First-principles data

Within LDA, Sc3PtAu2 (P4/mmm) is found to have a unit cell volume (Z = 1) of 107.3 Å³ and a volume per atom of 17.89 Å³.
tetragonal ScNbO4 (P-4m2) was studied in SevenNet-l3i5 (machine-learned potential), where its unit cell volume equals 65.65 Å³ and its number of formula units Z equals 1.
tetragonal K10Pd5Cl24 (P4mm) was studied in HSEsol, where its cell volume equals 1076 Å³ and its number of formula units Z equals 1.
monoclinic SbSeS (C2/m) was studied in SevenNet-l3i5+D3(BJ) (machine-learned potential), where its cell volume V equals 581.1 Å³, its number of formula units Z equals 8 and its volume per atom equals 24.21 Å³.